{"formula": "trigonal Ag2MgO2", "sg": "P-3m1, #164", "xc": "r2SCAN", "cell volume V [Å³]": 1125, "number of formula units Z": 16}
{"formula": "Li2CdSnS4", "sg": "Pc", "xc": "r2SCAN", "unit-cell volume [Å³]": 367.2, "number of formula units Z": 2}
{"formula": "LaRhO3", "sg": "Pnma", "xc": "r2SCAN", "volume of the unit cell (20 atoms) [Å³]": 250.8}
{"formula": "Ba2ZnF6", "sg": "P-3m1", "xc": "r2SCAN", "unit cell volume [Å³]": 130.5, "number of formula units Z": 1}
{"formula": "B2NSb", "sg": "P3m1", "xc": "rev-vdW-DF2", "volume of the conventional unit cell [Å³]": 49.47, "number of atoms in the cell": 4}
{"formula": "tetragonal TaNiAl2", "sg": "I-4m2, #119", "xc": "PET-MAD-S 1.6 (machine-learned potential)", "unit cell volume (8 atoms) [Å³]": 115.5, "volume per atom [Å³]": 14.44}
{"formula": "hexagonal FeNiGe", "sg": "P63/mmc, #194", "xc": "PBE", "cell volume V [Å³]": 73.61, "number of atoms in the cell": 6}
{"formula": "rhombohedral Zr2InN", "sg": "R-3m, #166", "xc": "LDA", "unit cell volume (hexagonal axes) [Å³]": 200.5, "number of formula units Z": 3}
{"formula": "monoclinic BaIrSO", "sg": "P21/m, #11", "xc": "vdW-DF-cx", "unit-cell volume (8 atoms) [Å³]": 158.6}
{"formula": "rhombohedral InGa5BSb7", "sg": "R3m, #160", "xc": "r2SCAN", "unit cell volume (hexagonal axes) [Å³]": 1186, "number of formula units Z": 3, "volume per atom [Å³]": 28.23}
{"formula": "trigonal ZnMn2O6", "sg": "P-31m, #162", "xc": "r2SCAN+U+rVV10", "unit-cell volume (9 atoms) [Å³]": 86.85, "volume per atom [Å³]": 9.650}
{"formula": "BaSnBi2", "sg": "Cmcm", "xc": "r2SCAN", "volume of the conventional unit cell (Z = 4) [Å³]": 564.6}
{"formula": "trigonal Cd4SSeTe2", "sg": "P3m1, #156", "xc": "MACE-MPA-0 (machine-learned potential)", "conventional cell volume (8 atoms) [Å³]": 259.9}
{"formula": "hexagonal InGaO3", "sg": "P63/mmc", "xc": "r2SCAN", "volume of the unit cell [Å³]": 115.0, "number of formula units Z": 2, "volume per atom [Å³]": 11.50}
{"formula": "tetragonal Li2In", "sg": "I4/mmm, #139", "xc": "PBEsol", "unit-cell volume [Å³]": 106.9, "number of formula units Z": 2}
{"formula": "CdZn3Te4", "sg": "Cm", "xc": "r2SCAN", "unit cell volume (16 atoms) [Å³]": 482.3}
{"formula": "Ti2Pt2SnSi", "sg": "R3m", "xc": "r2SCAN", "unit-cell volume (hexagonal axes) [Å³]": 330.0, "number of formula units Z": 3}
{"formula": "tetragonal MgRu2Al3", "sg": "P4/mmm, #123", "xc": "SevenNet-l3i5 (machine-learned potential)", "unit-cell volume [Å³]": 91.50, "number of formula units Z": 1, "volume per atom [Å³]": 15.25}
{"formula": "delta-TaN", "sg": "Fm-3m, #225", "xc": "r2SCAN", "unit cell volume [Å³]": 85.43, "number of atoms in the cell": 8}
{"formula": "triclinic Fr3Pu2Cl8", "sg": "P-1, #2", "xc": "r2SCAN+rVV10", "unit cell volume (Z = 1) [Å³]": 469.4}
{"formula": "orthorhombic CsAu3Ga2", "sg": "Pnma, #62", "xc": "r2SCAN", "unit-cell volume (24 atoms) [Å³]": 550.1}
{"formula": "orthorhombic RuGa2", "sg": "Fddd, #70", "xc": "r2SCAN+D3(BJ)-ATM", "volume of the conventional unit cell [Å³]": 333.1, "number of formula units Z": 8}
{"formula": "B3N2As", "sg": "Imm2", "xc": "r2SCAN", "cell volume V (Z = 2) [Å³]": 98.85}
{"formula": "CuHg2AlS4", "sg": "I-42m", "xc": "r2SCAN+rVV10", "volume of the unit cell [Å³]": 345.1, "number of formula units Z": 2}